First-principles data

crystal, symmetry, system, functional, result, measured
K2NiI2Br2, I4/mmm, -, r²SCAN+rVV10, density 4.08 g/cm³; energy above competing phases 32 meV/atom; cohesive energy 3.05 eV/atom, -
CaCo5, "P6/mmm, hexagonal", -, r²SCAN, density 6.62 g/cm³; cohesive energy 4.19 eV/atom; states at Fermi level 0.88 per eV per atom, -
Cu2HfBr6, R-3, -, r²SCAN+rVV10, density 5.47 g/cm³; energy above competing phases 34 meV/atom; cohesive energy 3.64 eV/atom, -
BiHgOSF, "P4/nmm, tetragonal", -, optB86b-vdW, density 9.00 g/cm³; energy above competing phases 89 meV/atom; states at Fermi level 0.14 per eV per atom, -
NiPdBi2, "Pmma, orthorhombic", -, r²SCAN, density 11.55 g/cm³; energy above competing phases 34 meV/atom; cohesive energy 3.46 eV/atom; states at Fermi level 0.48 per eV per atom, -
cubic rubidium sulfide, -, -, r²SCAN+rVV10, density 2.95 g/cm³; cohesive energy 2.81 eV/atom, "density 2.9 g/cm³, cohesive energy 2.75 eV per atom (heats of formation)"
PaSe, "C2/m, monoclinic", -, r²SCAN, density 10.56 g/cm³; energy above competing phases -28 meV/atom; cohesive energy 5.81 eV/atom; states at Fermi level 0.92 per eV per atom, -
Hf2VN3, "P-3m1, trigonal", -, r²SCAN, density 11.39 g/cm³; cohesive energy 6.98 eV/atom; states at Fermi level 0.26 per eV per atom, -
Ta3WB3C, "Cmcm, orthorhombic", -, GGA-PBE, density 14.41 g/cm³; energy above competing phases -9 meV/atom; cohesive energy 8.09 eV/atom; states at Fermi level 0.19 per eV per atom, -
CsMn2F6, "Fd-3m, cubic", -, r²SCAN, density 4.02 g/cm³; energy above competing phases -16 meV/atom; cohesive energy 4.37 eV/atom; states at Fermi level 0.19 per eV per atom, -
NaCaZn2Ge2, "P-3m1, trigonal", -, r²SCAN, density 4.57 g/cm³; energy above competing phases 45 meV/atom; states at Fermi level 0.48 per eV per atom, -
GaAlAs2, "R-3m, rhombohedral", -, GGA-PBEsol, density 5.528 g/cm³; mean distance to the nearest neighbour 2.634 Å; lattice constant a 3.751 Å; lattice constant c 18.24 Å; mean distance from the As site to its 6 nearest neighbours 2.646 Å, -
TiVO3, Pnma, -, GGA-PBE, density 5.45 g/cm³; energy above competing phases 189 meV/atom; cohesive energy 6.45 eV/atom; states at Fermi level 0.59 per eV per atom, -
aluminum hydroxide (Al(OH)3), "C2/m, monoclinic", NSP calculation, r²SCAN+U+rVV10, density 2.56 g/cm³, "Al(OH)3 (gibbsite (α), monoclinic, P21/c): density 2.441 g/cm³"
Al3RhO6, "Cm, monoclinic", -, r²SCAN+rVV10, density 4.69 g/cm³; energy above competing phases 67 meV/atom; cohesive energy 6.11 eV/atom, -
InTaOBr4, "P4, tetragonal", -, r²SCAN, density 5.13 g/cm³; energy above competing phases 58 meV/atom; cohesive energy 4.02 eV/atom, -
Hf2Ta4B13, "Cmmm, orthorhombic", NSP calculation, r²SCAN, density 11.42 g/cm³; cohesive energy 7.26 eV/atom; states at Fermi level 0.23 per eV per atom, -
Heusler Ru2TiGa, "Fm-3m, cubic", -, r²SCAN, density 9.54 g/cm³; cohesive energy 5.71 eV/atom; states at Fermi level 0.79 per eV per atom, -
KMn3AsTe2, "Immm, orthorhombic", -, r²SCAN, density 4.34 g/cm³; cohesive energy 3.28 eV/atom, -
Y2ZrPt2, "P4/mbm, tetragonal", -, r²SCAN, density 9.66 g/cm³; cohesive energy 6.08 eV/atom; states at Fermi level 0.96 per eV per atom, -
ScAlC, P4/nmm, -, r²SCAN, density 3.28 g/cm³; cohesive energy 5.59 eV/atom; states at Fermi level 0.23 per eV per atom, -
BaSnOTe, "P4/nmm, tetragonal", -, r²SCAN, density 5.53 g/cm³; energy above competing phases 219 meV/atom; cohesive energy 4.16 eV/atom, -
RbHfF5, "Cmce, orthorhombic", -, r²SCAN, density 5.71 g/cm³; energy above competing phases -24 meV/atom; cohesive energy 5.50 eV/atom, -
Rb2CdO2, "Ibam, orthorhombic", -, r²SCAN, density 4.92 g/cm³; energy above competing phases 16 meV/atom; cohesive energy 2.88 eV/atom, -
cadmium chloride (CdCl2), "Pnnm, orthorhombic", -, r²SCAN+rVV10, density 4.17 g/cm³; energy above competing phases 17 meV/atom; cohesive energy 2.73 eV/atom, "CdCl2 (R-3m): cohesive energy 2.53 eV per atom; CdCl2 (hexagonal, R-3m): density 4.05 g/cm³"
InSeF, "P3m1, trigonal", -, r²SCAN+rVV10, density 5.78 g/cm³; cohesive energy 3.48 eV/atom, -
LaNb8N, "P4/nmm, tetragonal", -, r²SCAN, density 7.83 g/cm³; energy above competing phases 65 meV/atom; cohesive energy 6.27 eV/atom; states at Fermi level 1.19 per eV per atom, -
Heusler ScAu2Al, -, -, LDA, density 11.54 g/cm³; states at Fermi level 0.46 per eV per atom, -
KPt2Ge2, "I4/mmm, tetragonal", -, GGA-PBE, density 8.20 g/cm³; cohesive energy 4.32 eV/atom; states at Fermi level 0.57 per eV per atom, -
Rb2NaNO4, "P2_1/m, monoclinic", -, r²SCAN, density 3.80 g/cm³; cohesive energy 3.47 eV/atom, -
Zr2TiVO8, I-42m, -, r²SCAN, density 5.41 g/cm³; energy above competing phases 116 meV/atom; cohesive energy 6.86 eV/atom, -
CrOsBr8, "C2, monoclinic", -, r²SCAN+rVV10, density 5.27 g/cm³; cohesive energy 2.93 eV/atom, -